* lithia (Fm-3m, #225), +2% biaxial strain in the (001) plane: rigid-ion Morse (force field) energy relative to the unstrained cell 3.381 meV/atom, mean in-plane stress, positive in tension 3.257 GPa
* Na2HgO2 (I4/mmm, #139), -4.5% biaxial strain in the (001) plane, other dimensions held: PET-OMat-S (machine-learned potential) energy relative to the unstrained cell 20.48 meV/atom, mean in-plane stress, positive in tension -5.158 GPa
* Si2CSn (Fmm2, #42), +1% uniaxial strain along [001]: rev-vdW-DF2 energy relative to the unstrained cell 0.891 meV/atom, uniaxial stress, positive in tension 1.495 GPa
* hexagonal Li3P (P63/mmc), -2% biaxial strain in the (0001) plane: PBEsol+D3 energy relative to the unstrained cell 5.005 meV/atom, mean in-plane stress, positive in tension -2.989 GPa
* ordered Si0.5Sn0.5 (P-6m2, #187), +0.75% biaxial strain in the (0001) plane: r2SCAN energy relative to the unstrained cell 1.469 meV/atom, mean in-plane stress, positive in tension 1.150 GPa
* cubic diamond (carbon), +0.8% biaxial strain in the (001) plane: PBE energy relative to the unstrained cell 2.577 meV/atom, mean in-plane stress, positive in tension 8.912 GPa
* Ti2CSn MAX phase (P63/mmc), +4.5% shear strain between [0001] and [1-100]: PET-MAD-S 1.6 (machine-learned potential) energy relative to the unstrained cell 8.340 meV/atom, shear stress 3.887 GPa
* YGaN2 (P-4m2), -3% biaxial strain in the (001) plane: PET-OMAD-S (machine-learned potential) energy relative to the unstrained cell 12.91 meV/atom, mean in-plane stress, positive in tension -4.766 GPa
* Cd3SeTe2 (P3m1, #156), +2% uniaxial strain along [0001]: bond-order (force field) energy relative to the unstrained cell 2.255 meV/atom, uniaxial stress, positive in tension 1.134 GPa
* TiSi2C3 (P3m1, #156), -1.5% biaxial strain in the (0001) plane: LDA energy relative to the unstrained cell 7.715 meV/atom, mean in-plane stress, positive in tension -7.792 GPa
* rock-salt SrO (Fm-3m), -2% biaxial strain in the (001) plane: PET-OMat-S (machine-learned potential) energy relative to the unstrained cell 8.574 meV/atom, mean in-plane stress, positive in tension -4.106 GPa
* BiVO4 (P4/nbm), +2% biaxial strain in the (001) plane, other dimensions held: PBEsol energy relative to the unstrained cell 8.065 meV/atom, mean in-plane stress, positive in tension 4.974 GPa
* CdZn5S5Se (P3m1, #156), +2% biaxial strain in the (11-20) plane, other dimensions held: PBE energy relative to the unstrained cell 7.352 meV/atom, mean in-plane stress, positive in tension 2.780 GPa
* NiSi3P4 (I-42m, #121), +2% biaxial strain in the (001) plane, other dimensions held: PET-MAD-S 1.6+D3(BJ) (machine-learned potential) energy relative to the unstrained cell 9.103 meV/atom, mean in-plane stress, positive in tension 4.077 GPa
* aluminum (Fm-3m, #225), -2% uniaxial strain along [111]: PET-OMAD-S (machine-learned potential) energy relative to the unstrained cell 2.201 meV/atom, uniaxial stress, positive in tension -2.188 GPa
* ordered In0.5Al0.5P (P-4m2, #115), +1.6% uniaxial strain along [110]: PET-OMat-S (machine-learned potential) energy relative to the unstrained cell 1.390 meV/atom, uniaxial stress, positive in tension 1.185 GPa